We ran r2SCAN on orthorhombic Cu8ZnIn2 in Immm, no. 71 and found that its unit cell volume is 303.4 Å³ and its number of atoms in the cell is 22.
We ran r2SCAN on AgTaO3 in Pm-3m and found that its conventional cell volume (5 atoms) is 62.04 Å³.
When orthorhombic W2B3 in Imm2, no. 44 is calculated with AM05, the unit cell volume is 95.81 Å³ and the number of formula units Z is 2.
When orthorhombic In4AsSb3 in Amm2, no. 38 is calculated with PBE, the cell volume V (16 atoms) is 556.1 Å³ and the volume per atom is 34.76 Å³.
When tetragonal LiSrN in P4/nmm, no. 129 is calculated with r²SCAN+rVV10, the volume of the conventional unit cell (6 atoms) is 82.98 Å³ and the volume per atom is 13.83 Å³.
We ran r²SCAN+rVV10 on monoclinic Al2SnO5 in C2/c, no. 15 and found that its unit-cell volume (Z = 20) is 1555 Å³.
We ran r2SCAN on tetragonal CrGaAl in P42/mmc, no. 131 and found that its unit cell volume (Z = 2) is 103.0 Å³.
When Heusler AlTaRu2 is calculated with PBE, the volume of the unit cell (Z = 4) is 236.4 Å³.
When orthorhombic La4RhAg3 in Pmm2, no. 25 is calculated with r2SCAN, the unit cell volume (Z = 1) is 220.8 Å³.
We ran LDA on orthorhombic GaAl3As3Sb in Amm2, no. 38 and found that its cell volume V is 380.4 Å³ and its number of formula units Z is 2.
We ran PET-OMat-S (machine-learned potential) on hexagonal WCo3 in P-6m2, no. 187 and found that its cell volume (Z = 1) is 49.40 Å³.
We ran PBEsol on trigonal Cd2Mg2SSe3 in P3m1, no. 156 and found that its unit cell volume (8 atoms) is 209.4 Å³.